First-principles data

nickel monogermanide (P2₁3) by MACE-MPA-0 (machine-learned potential) -> unit cell volume 103.8 Å³, number of formula units Z 4
Pt₄Bi₇Sb (R3) by PET-OMat-S (machine-learned potential) -> cell volume (hexagonal axes, Z = 3) 943.1 Å³, volume per atom 26.20 Å³
Pt2Cu3 (C2/m) by EAM (force field) -> unit cell volume 123.7 Å³, number of atoms in the cell 10
Mg₃SiSe (R3̄m) by r2SCAN+rVV10 -> unit cell volume (hexagonal axes, Z = 6) 679.8 Å³
rubidium hexafluorotantalate(V) (Fm3̄m) by DFT (PBE) -> unit-cell volume (Z = 4) 873.3 Å³
ScPd5As (P4/mmm) by r2SCAN+rVV10 -> unit cell volume 110.7 Å³, number of formula units Z 1, volume per atom 15.82 Å³
TiMoSe₂Te₂ (P6̄m2) by rVV10 -> unit cell volume 147.0 Å³, number of formula units Z 1
CsAu₃S₂ (P3̄m1) by PBEsol+D3(BJ) (remark: doubtful: it relaxed to a cell whose proportions differ from the given one's by over 8%) -> unit cell volume (6 atoms) 151.3 Å³
SrCuAsF (P4/nmm) by HSE06 hybrid DFT -> cell volume V 146.8 Å³, number of atoms in the cell 8
Sr₃CdNb₂O₉ (P3̄m1) by DFT (PBE) -> unit cell volume (15 atoms) 215.2 Å³, volume per atom 14.35 Å³
MoPb₂ (I4/mcm) by PET-OMat-S (machine-learned potential) -> unit cell volume (12 atoms) 279.6 Å³
Zr₆AlSiC₄ (P6̄m2) by revPBE -> unit-cell volume 188.7 Å³, number of formula units Z 1
CaSn₂Bi (P4/mmm) by r2SCAN+rVV10 -> volume of the unit cell (Z = 1) 110.9 Å³, volume per atom 27.72 Å³
AgSeO3 (P21/m) by r2SCAN+rVV10 -> unit cell volume (Z = 2) 140.6 Å³
C₄H₂₀Cl₆Ir₂O₆ (P1̄) by HSE06+D3 -> volume of the conventional unit cell 421.3 Å³, number of atoms in the cell 38
TaNbCN (P3m1) by MACE-MPA-0 (machine-learned potential) -> volume of the unit cell 45.24 Å³, number of atoms in the cell 4
KScNb2O6 (P4/mmm) by r2SCAN meta-GGA -> unit cell volume 125.8 Å³, number of formula units Z 1
Ni₂BiTe (P6̄m2) by r2SCAN+rVV10 -> volume of the conventional unit cell (4 atoms) 73.92 Å³
YMn₃Fe₂ (P6/mmm) by r2SCAN meta-GGA -> cell volume V 297.2 Å³, number of atoms in the cell 18, volume per atom 16.51 Å³
HgZnSSe (Pmm2) by r2SCAN meta-GGA -> cell volume V 96.96 Å³, number of formula units Z 1
BaZrIr (P4/nmm) by r2SCAN+SOC -> unit cell volume 169.2 Å³, number of formula units Z 2, volume per atom 28.20 Å³
barium silicide (Cmmm) by DFT (PBE) -> volume of the unit cell 152.6 Å³, number of atoms in the cell 6
Nb₂Rh₂B₃ (C2/c) by r2SCAN meta-GGA -> volume of the conventional unit cell (Z = 4) 315.0 Å³
carborundum (P6₃/mmc) by DFT-LDA -> conventional cell volume (4 atoms) 62.71 Å³
YVN₂ (P6₃/mmc) by MS-B86bl -> unit cell volume (8 atoms) 89.58 Å³
Hg₂At₃Br (Cm) by PET-MAD-S 1.6+D3(BJ) (machine-learned potential) -> unit cell volume 962.8 Å³, number of atoms in the cell 24
LaSmBiO₂ (P4/mmm) by MACE-MPA-0 (machine-learned potential) -> volume of the conventional unit cell 229.5 Å³, number of formula units Z 2
TiPtSi₂ (Pmn2₁) by DFT (PBEsol) -> unit cell volume 113.3 Å³, number of formula units Z 2
zinc telluride (P6₃mc) by DFT (PBE) -> cell volume V 354.7 Å³, number of atoms in the cell 12
V₃Sn (Cmcm) by r2SCAN meta-GGA -> unit-cell volume (Z = 4) 250.6 Å³, volume per atom 15.66 Å³
Sr₃Ir₄Sn₄ (I4̄3m) by r2SCAN meta-GGA -> cell volume V 533.9 Å³, number of formula units Z 2
corundum-type Co₄Nb₂O₉ by r2SCAN0 -> unit cell volume (30 atoms) 322.2 Å³, volume per atom 10.74 Å³